Compound & Space group & Functional & Remark & Result \\
\hline
Ge2TiSiO8 & Pmmm, #47 & MACE-MPA-0+D3(BJ) (machine-learned potential) & - & unit cell volume (12 atoms) 112.2 Å³ \\
diamond (C) & - & PET-OMAD-S (machine-learned potential) & - & unit cell volume 44.91 Å³; number of atoms in the cell 8 \\
Mn2Rh & I4/mmm, #139 & r²SCAN & - & unit cell volume (6 atoms) 84.60 Å³ \\
MnGa2Cl8 & C2/m & r²SCAN+U+rVV10 & - & unit cell volume 570.5 Å³; number of atoms in the cell 22; volume per atom 25.93 Å³ \\
Zr6AuAg & Pm-3, #200 & r²SCAN & - & unit cell volume (8 atoms) 169.1 Å³ \\
LiRhS2 & Fd-3m & r²SCANh & - & unit cell volume (Z = 16) 1008 Å³ \\
SmNi2Sb2 & P4/nmm, #129 & r²SCAN & not the ground state & unit cell volume 199.5 Å³; number of formula units Z 2; volume per atom 19.95 Å³ \\
Sc4Sn3 & I-43d, #220 & r²SCAN+rVV10 & - & unit cell volume 662.2 Å³; number of atoms in the cell 28 \\
ScPdAg & Cmcm, #63 & GGA-PBEsol & - & unit cell volume (Z = 4) 204.1 Å³ \\
PdAuAgIn & I-4m2, #119 & HSE & - & unit cell volume 140.1 Å³; number of atoms in the cell 8 \\
Mo3PtSe3STe4 & Cm & GGA-PBEsol & - & unit cell volume 536.8 Å³; number of atoms in the cell 24 \\
TlAuSe & Pmma & r²SCAN & - & unit cell volume (Z = 2) 171.5 Å³ \\
MgNi(BO3)2 & R-3, #148 & r²SCAN+U & - & unit cell volume (hexagonal axes, 30 atoms) 255.6 Å³; volume per atom 8.520 Å³ \\
Ba2RuMgN & P4/mmm, #123 & GGA-PBEsol & - & unit cell volume 126.1 Å³; number of atoms in the cell 5 \\
Fe2NiPt & Pmmm & EAM (force field) & - & unit cell volume (Z = 1) 47.31 Å³; volume per atom 11.83 Å³ \\
Cu2SiS3 & Cmc21 & SG4 & - & unit cell volume (Z = 4) 407.8 Å³; volume per atom 16.99 Å³ \\